Computed values

crystal & space group & case & functional & result \\
\hline
Co3PtAl4 & Im-3m & - & PBEsol+DMFT & Sommerfeld coefficient γ 36.040 mJ/(mol K²) \\
ZrRhPdZn & F-43m & - & r2SCAN & E above hull 56 meV/atom; E_coh per atom 4.89 eV per atom; total DOS at the Fermi energy 0.63 per eV per atom; γ_bare 5.92 mJ/(mol K²); volumetric mass density 9.60 g/cc \\
K2PdCl4 & P4/mmm & - & r2SCAN+rVV10 & molar heat capacity at constant volume at 50 K 64.4 J/(mol K); molar heat capacity at constant volume at 100 K 117.6 J/(mol K); molar heat capacity at constant volume at 200 K 154.7 J/(mol K); molar heat capacity at constant volume at 298 K 164.5 J/(mol K); molar heat capacity at constant volume at 600 K 172.2 J/(mol K); molar heat capacity at constant volume at 1000 K 173.6 J/(mol K) \\
SrCo4Si6 & I-42m & - & r2SCAN & E above hull 163 meV/atom; E_coh per atom 4.74 eV per atom; total DOS at the Fermi energy 0.36 per eV per atom; γ_bare 9.2 mJ/(mol K²); volumetric mass density 5.29 g/cc \\
ZrTiBSe & R3m & - & PBEsol+DMFT & Sommerfeld coefficient γ 4.796 mJ/(mol K²) \\
Pt3AgB & P-6m2 & - & r2SCAN & E above hull 12 meV/atom; E_coh per atom 5.47 eV per atom; total DOS at the Fermi energy 0.31 per eV per atom; γ_bare 3.70 mJ/(mol K²); volumetric mass density 16.03 g/cc; ΔE_f with SOC -0.218 eV per atom \\
Sc3Ni2Si3 & Cmcm & - & r2SCAN & molar heat capacity at constant volume at 50 K 26.4 J/(mol K); molar heat capacity at constant volume at 100 K 90.4 J/(mol K); molar heat capacity at constant volume at 200 K 156.0 J/(mol K); molar heat capacity at constant volume at 298 K 177.6 J/(mol K); molar heat capacity at constant volume at 600 K 193.6 J/(mol K); molar heat capacity at constant volume at 1000 K 197.6 J/(mol K) \\
Y2ZnRuO6 & P2_1/m & - & PET-OMat, harmonic, at constant volume, on a structure that the potential relaxed and DFT didn't & MLIP harmonic C_V(298 K) 201 J/(mol K) \\
VWCN & P3m1 & +1.6% uniaxial strain along [11-20], other dimensions held & PBEsol+DMFT & Sommerfeld coefficient γ 1.920 mJ/(mol K²) \\
Sr4YS5 & I4/m & - & r2SCAN+rVV10 & E above hull 38 meV/atom; E_coh per atom 5.17 eV per atom; total DOS at the Fermi energy 0.24 per eV per atom; γ_bare 5.7 mJ/(mol K²); volumetric mass density 3.90 g/cc \\
Sc2Ir3In & P-3m1 & - & r2SCAN & E above hull 1 meV/atom; E_coh per atom 6.17 eV per atom; total DOS at the Fermi energy 0.07 per eV per atom; γ_bare 1.02 mJ/(mol K²); volumetric mass density 13.08 g/cc; ΔE_f with SOC -0.842 eV per atom \\
CaNiSn2Ge & I4mm & - & PBEsol+DMFT & Sommerfeld coefficient γ 3.325 mJ/(mol K²) \\